Computed values

r2SCAN+rVV10 with HSE06 band edges predicts that SrO(100) [Fm-3m] on a CuInSe2(103) [I-42d] substrate has a valence-band offset (SrO minus CuInSe2) of -0.962 eV and a conduction-band offset (SrO minus CuInSe2) of 3.07 eV. r2SCAN+rVV10 with HSE06 band edges gives P21/m ZrS3(001) on R-3m NaErS2(10-14) (remark: 4f levels left out) a valence-band offset (ZrS3 minus NaErS2) of -0.94 eV and a conduction-band offset (ZrS3 minus NaErS2) of -2.11 eV. r2SCAN+rVV10 with HSE06 band edges predicts that MgF2(101) [P42/mnm] on a MoS2(0001) [P63/mmc] substrate has a valence-band offset (MgF2 minus MoS2) of -4.59 eV and a conduction-band offset (MgF2 minus MoS2) of 3.59 eV. r2SCAN+rVV10 gives F-43m BeS(111)A on F-43m BAs(111)B, fit 4 (remark: not checked against measurements) a valence-band offset (BeS minus BAs) of -1.91 eV. r2SCAN+rVV10 with HSE06 band edges predicts that Ca4Sb2O(001) [I4/mmm] on a BaNiO3(11-20) [P63/mmc] substrate has a valence-band offset (Ca4Sb2O minus BaNiO3) of 2.60 eV and a conduction-band offset (Ca4Sb2O minus BaNiO3) of 0.77 eV. r2SCAN+rVV10 with HSE06 band edges predicts that BaZrO3(100) [Pm-3m] on an InPS4(100) [I-4] substrate has a valence-band offset (BaZrO3 minus InPS4) of 2.02 eV and a conduction-band offset (BaZrO3 minus InPS4) of 3.23 eV. r2SCAN+rVV10 with HSE06 band edges gives I4/mmm K2MgH4(001) on F-43m GaAs(100) a valence-band offset (K2MgH4 minus GaAs) of -2.53 eV and a conduction-band offset (K2MgH4 minus GaAs) of 0.771 eV. r2SCAN+rVV10 with HSE06 band edges predicts that ScAlN2(110) [Pmc21] [wurtzite (10-10)] on a SnO2(110) [P42/mnm] substrate, lattice match 2 has a valence-band offset (ScAlN2 minus SnO2) of 2.04 eV and a conduction-band offset (ScAlN2 minus SnO2) of 3.40 eV. r2SCAN+rVV10 with HSE06 band edges gives ZnGeP2(110) [I-42d] on an AgAlS2(110) [I-42d] substrate a valence-band offset (ZnGeP2 minus AgAlS2) of 1.05 eV and a conduction-band offset (ZnGeP2 minus AgAlS2) of -0.277 eV. r2SCAN+rVV10 with HSE06 band edges predicts that CdSe(11-20) [P63mc] on a BeS(110) [F-43m] substrate has a valence-band offset (CdSe minus BeS) of 0.72 eV and a conduction-band offset (CdSe minus BeS) of -1.90 eV. r2SCAN+rVV10 with HSE06 band edges gives Pnma CaSc2O4(001) on P-4m2 InGaSb2(112) [zincblende (110)] a valence-band offset (CaSc2O4 minus InGaSb2) of -3.41 eV and a conduction-band offset (CaSc2O4 minus InGaSb2) of 1.68 eV. r2SCAN+rVV10 with HSE06 band edges predicts that MgTe2O5(001) [Pbcn] on a ZrO2(001) [P42/nmc] substrate has a valence-band offset (MgTe2O5 minus ZrO2) of 2.06 eV and a conduction-band offset (MgTe2O5 minus ZrO2) of -0.36 eV. r2SCAN+rVV10 with HSE06 band edges gives MgS(100) [Fm-3m] on a Ba3GeO(010) [Pnma] substrate a valence-band offset (MgS minus Ba3GeO) of -2.80 eV and a conduction-band offset (MgS minus Ba3GeO) of 0.457 eV. r2SCAN+rVV10 with HSE06 band edges predicts that KCl(110) [Fm-3m] on an InGaSb2(112) [P-4m2] [zincblende (110)] substrate, lattice match 3 has a valence-band offset (KCl minus InGaSb2) of -4.39 eV and a conduction-band offset (KCl minus InGaSb2) of 2.09 eV. r2SCAN+rVV10 with dielectric-dependent hybrid r2SCAN band edges gives InGaP2(112) [P-4m2] [zincblende (110)] on a CdSnP2(110) [I-42d] substrate, lattice match 3 (remark: not checked against measurements) a valence-band offset (InGaP2 minus CdSnP2) of -0.07 eV and a conduction-band offset (InGaP2 minus CdSnP2) of 0.54 eV. r2SCAN+rVV10 with HSE06 band edges predicts that Ar(110) [Fm-3m] on an InP(110) [F-43m] substrate has a valence-band offset (Ar minus InP) of -5.57 eV and a conduction-band offset (Ar minus InP) of 3.46 eV. r2SCAN+rVV10 with HSE06 band edges predicts that CdS(0001)A [P63mc] on a Na2Se(111) [Fm-3m] substrate has a valence-band offset (CdS minus Na2Se) of 0.28 eV and a conduction-band offset (CdS minus Na2Se) of -0.48 eV. r2SCAN+rVV10 with HSE06 band edges predicts that CaSnO3(100) [Pnma] on a GdScO3(100) [Pnma] substrate (remark: 4f levels left out) has a valence-band offset (CaSnO3 minus GdScO3) of -0.572 eV and a conduction-band offset (CaSnO3 minus GdScO3) of -2.65 eV. r2SCAN+rVV10 with HSE06 band edges gives MgO(100) [Fm-3m] on a K3Sb(10-11) [P63/mmc] substrate a valence-band offset (MgO minus K3Sb) of -3.46 eV and a conduction-band offset (MgO minus K3Sb) of 2.36 eV. r2SCAN+rVV10 with HSE06 band edges gives OsP2(101) [Pnnm] on a Ga2O3(100) [C2/m] substrate a valence-band offset (OsP2 minus Ga2O3) of 3.52 eV and a conduction-band offset (OsP2 minus Ga2O3) of 0.726 eV. r2SCAN+rVV10 with HSE06 band edges gives Cu2O(110) [Pn-3m] on a BaMgF4(010) [Cmc21] substrate a valence-band offset (Cu2O minus BaMgF4) of 5.09 eV and a conduction-band offset (Cu2O minus BaMgF4) of -2.42 eV. r2SCAN+rVV10 with HSE06 band edges predicts that Fm-3m CeO2(111) on Pbam Ca2SnO4(010) has a valence-band offset (CeO2 minus Ca2SnO4) of -0.258 eV and a conduction-band offset (CeO2 minus Ca2SnO4) of -1.26 eV. r2SCAN+rVV10 with HSE06 band edges gives BaSiO3(001) [P212121] on a CaGeN2(101) [I-42d] substrate a valence-band offset (BaSiO3 minus CaGeN2) of -2.44 eV and a conduction-band offset (BaSiO3 minus CaGeN2) of 0.01 eV. r2SCAN+rVV10 with HSE06 band edges gives CaZrO3(100) [Pnma] on a GaN(110) [F-43m] substrate a valence-band offset (CaZrO3 minus GaN) of -1.93 eV and a conduction-band offset (CaZrO3 minus GaN) of 0.70 eV. r2SCAN+rVV10 with HSE06 band edges gives P21/m V2O5(001) on R-3 CrI3(0001) a valence-band offset (V2O5 minus CrI3) of -2.47 eV and a conduction-band offset (V2O5 minus CrI3) of -1.11 eV. r2SCAN+rVV10 with HSE06 band edges predicts that BaCu2O2(001) [I41/amd] on a LaCuOSe(102) [P4/nmm] substrate has a valence-band offset (BaCu2O2 minus LaCuOSe) of -0.726 eV and a conduction-band offset (BaCu2O2 minus LaCuOSe) of -0.766 eV. r2SCAN+rVV10 with HSE06 band edges predicts that ZnSe(110) [F-43m] on a Ga2AsP(100) [P-4m2] [zincblende (110)] substrate (remark: not checked against measurements) has a valence-band offset (ZnSe minus Ga2AsP) of -0.82 eV and a conduction-band offset (ZnSe minus Ga2AsP) of -0.24 eV. r2SCAN+rVV10 gives Ge(110) [Fd-3m] on an AlInP2(100) [P-4m2] [zincblende (110)] substrate (remark: not checked against measurements) a valence-band offset (Ge minus AlInP2) of 1.23 eV and a conduction-band offset (Ge minus AlInP2) of -0.21 eV. r2SCAN+rVV10 with HSE06 band edges predicts that La2Hf2O7(110) [Fd-3m] on a FeSi(110) [P213] substrate has a valence-band offset (La2Hf2O7 minus FeSi) of -2.95 eV and a conduction-band offset (La2Hf2O7 minus FeSi) of 1.50 eV. r2SCAN+rVV10 gives GaAs(111)B [F-43m] on a GaP(111)A [F-43m] substrate, lattice match 4 (remark: not checked against measurements) a valence-band offset (GaAs minus GaP) of 0.58 eV. r2SCAN+rVV10 with HSE06 band edges gives Si(111) [Fd-3m] on a Pb3O4(110) [Pbam] substrate a valence-band offset (Si minus Pb3O4) of 0.20 eV. r2SCAN+rVV10 with HSE06 band edges predicts that Pmn21 Cu2MgSiS4(010) on R-3m Bi2Se3(0001) has a valence-band offset (Cu2MgSiS4 minus Bi2Se3) of -0.17 eV.